First-principles data

## Ag₃Zr₂ (space group No. 129), +2% biaxial strain in the (100) plane
GGA-PBEsol results
remark: doubtful
strain-induced change in total energy: 3.203 meV/atom

## Ba₃FeMn₂O₉ (space group No. 156), -1.5% biaxial strain in the (0001) plane
MACE-MPA-0 (machine-learned potential) results
remark: doubtful
strain-induced change in total energy: 4.987 meV/atom
mean in-plane stress σ∥ (positive = tensile): -4.226 GPa